Simulation summary

[r2SCAN+rVV10] amorphous Zn57Mg17Ga16In10 oxide (remark: a learned potential made the glass): mass density = 5.254 g/cc, elastic modulus (E) = 103.469 GPa, mean number of nearest neighbours around a cation = 4.423, bond length (mean) = 1.997 Å, ΔE_f = -1.864 eV atom⁻¹